| formula | space group | theory | remark | result |
|---|---|---|---|---|
| D022 Al3Nb | - | r2SCAN meta-GGA | - | cell volume V 126.1 Å³; number of atoms in the cell 8 |
| MgHg2ZnTe4 | Pmm2 | HSE06 hybrid DFT | doubtful: two programs disagree under PBEsol | unit-cell volume (8 atoms) 266.0 Å³ |
| hexagonal diamond Sn | - | DFT-LDA | - | unit cell volume 134.5 Å³; number of atoms in the cell 4; volume per atom 33.62 Å³ |
| zinc-blende InSb | F-43m | r2SCAN+rVV10 | - | volume of the conventional unit cell 277.4 Å³; number of atoms in the cell 8 |
| Rb2TeI6 | Fm-3m, cubic | BEEF-vdW | - | volume of the conventional unit cell 1738 Å³; number of atoms in the cell 36; volume per atom 48.29 Å³ |
| Pd2Pt5In | I4/mmm, tetragonal | r2SCAN meta-GGA | - | unit-cell volume 250.0 Å³; number of formula units Z 2 |
| Ir | I4/mmm | DFT-LDA | - | cell volume V 28.37 Å³; number of atoms in the cell 2 |
| CdPbCaF6 | P-3m1, trigonal | r2SCAN+rVV10 | - | cell volume V 258.3 Å³; number of atoms in the cell 18 |
| V2O5 | Cc, monoclinic | HSE03 | - | unit cell volume 496.0 Å³; number of atoms in the cell 28 |
| AlIn2NSb2 | P3m1, trigonal | PET-OMat-S (machine-learned potential) | - | cell volume V (Z = 1) 160.4 Å³ |
| ordered Mg0.5Hg0.5S | Cm, monoclinic | mBEEF | - | unit cell volume 388.2 Å³; number of atoms in the cell 16 |
| GaCuHf | P-62m, hexagonal | DFT (PBEsol) | - | cell volume V 139.8 Å³; number of atoms in the cell 9 |
| Bi2PbBa4SbO12 | R-3, rhombohedral | r2SCAN meta-GGA | - | unit cell volume (hexagonal axes) 960.0 Å³; number of atoms in the cell 60 |
| Ag3Pt | C2/m, monoclinic | DFT (PBEsol) | - | cell volume 128.8 Å³; number of formula units Z 2 |
| KN3 | P4/mmm, tetragonal | r2SCAN meta-GGA | - | unit cell volume 68.56 Å³; number of atoms in the cell 4 |
| BiCdSeS | R3m, rhombohedral | PET-OMat-S (machine-learned potential) | - | volume of the unit cell (hexagonal axes) 306.6 Å³; number of atoms in the cell 12 |
| Fe | Fm-3m, cubic | DFT-LDA | doubtful | cell volume (4 atoms) 38.47 Å³ |
| LiCuGa2Se2S2 | C2 | r2SCAN meta-GGA | doubtful: two programs disagree under PBEsol | conventional cell volume 331.4 Å³; number of atoms in the cell 16 |
| AlGa3N4 | I-42m, tetragonal | CHGNet 0.3.0 (machine-learned potential) | - | unit-cell volume 182.6 Å³; number of formula units Z 2; volume per atom 11.41 Å³ |
| SnCdPb4S6 | P-3m1, trigonal | N12 | - | unit cell volume 295.3 Å³; number of formula units Z 1; volume per atom 24.61 Å³ |
| GeH2ClI | Pna21, orthorhombic | r2SCAN+D3(BJ) | - | volume of the conventional unit cell (40 atoms) 956.9 Å³; volume per atom 23.92 Å³ |
| HgCl2 | Pnma, orthorhombic | AM05 | it relaxed far from the starting structure | conventional cell volume (12 atoms) 616.9 Å³ |
| Pt2Si | P-62m, hexagonal | MACE-MPA-0 (machine-learned potential) | - | unit cell volume 133.3 Å³; number of formula units Z 3 |
| BiAl2SbTe4 | P2/m, monoclinic | DFT-LDA | - | volume of the conventional unit cell 214.5 Å³; number of atoms in the cell 8 |